Computed values

crystal; space group; system; theory; remark; result
Sc4CP; C2/c, monoclinic; -; r²SCAN; -; cell volume per atom 19.5 A^3/atom
La6NiAl2; P-62m; -; r²SCAN; -; "L* value 85; redness (a*) 2; b* value 3; chroma in the CIE L*a*b* colour space 3"
Ba3(BO3)P; P63/mmc, hexagonal; point defect K(Ba), 4f site at (1/3, 2/3, 0.6); r2SCAN with HSE06 band edges; further charges may be stable; "ε(−1/0) − E_v 0.24 eV; E_c − ε(−1/0) 2.03 eV"
C2H2N6O4; P21/c, monoclinic; under 2 GPa pressure; rVV10; doubtful: two programs disagree under rVV10; average electron effective mass 5.75 m_e
Sr2Ag3In4Ga; P-4m2; -; r²SCAN; -; "Ga quadrupolar coupling constant C_Q (absolute value) 13.5 MHz; max. NQR freq. (Ga) 6.73 MHz"
Ag4ZnIn2; C2/m, monoclinic; -; r²SCAN; -; ρλ figure of merit along the worst transport axis 18.1 ×10⁻¹⁶ Ω m²
SnSiP3; Pnma, orthorhombic; electrons; HSE06 + spin-orbit coupling; -; "Seebeck coefficient at 900 K and a carrier concentration of 1e+18 cm⁻³ -2 μV/K; Seebeck coefficient at 900 K and a carrier concentration of 1e+19 cm⁻³ -2 μV/K; Seebeck coefficient at 900 K and a carrier concentration of 1e+20 cm⁻³ -1 μV/K; Seebeck coefficient at 900 K and a carrier concentration of 1e+21 cm⁻³ 2 μV/K"
AgVS2; P63/mmc, hexagonal; -; r²SCAN; -; "Ag 4d orbital occupancy per atom 9.8; centroid of the occupied Ag 4d PDOS (E_F = 0) -4.77 eV; V 3d orbital occupancy per atom 3.9; centroid of the occupied V 3d PDOS (E_F = 0) -2.40 eV; S 3p orbital occupancy per atom 4.6; centroid of the occupied S 3p PDOS (E_F = 0) -4.19 eV"
Zr3TiNb4O12N4; Cm, monoclinic; -; HSE; -; cell volume per atom 13.1 A^3/atom
Ir2O2F3; C2/c, monoclinic; -; r²SCAN; -; "average QTAIM atomic volume of Ir 12.8 Å^3; average QTAIM atomic volume of O 9.9 Å^3; average QTAIM atomic volume of F 11.3 Å^3"
HfRuP; P-62m, hexagonal; (10-11) face; r²SCAN; -; specific surface energy 2.06 J m⁻²
Ho2CuB4O10; P21/c; -; r²SCAN; -; "shortest B–O distance 1.41 Å; shortest Cu–O distance 1.93 Å; shortest Ho–O distance 2.20 Å"
TeSe2; C2; -; r2SCAN and r2SCAN+rVV10; signs depend on the cell's orientation; "r22 -19.7 pm/V; r61 8.15 pm/V; r12 5.71 pm/V; r63 4.56 pm/V; r32 -2.48 pm/V; r43 -2.37 pm/V"
La3O4I; P4/mmm; -; r²SCAN; -; "ρ 5.99 g/cm3; cohesive energy per atom 6.51 eV per atom"
Sr6Zn2N; P21/c, monoclinic; (001) face, a half-occupied layer of Zn termination above Sr; r²SCAN; -; WF 2.71 eV
Cd3HgS4; Amm2, orthorhombic; -; r²SCAN; -; "photon energy at which the absorption coefficient reaches 10 μm⁻¹ 2.597 eV; spectral reflectance at 589 nm 19.75 %; n(589 nm) 2.567; optical constant k at λ = 589 nm 0.268; n(193 nm) 2.162; optical constant k at λ = 193 nm 1.157"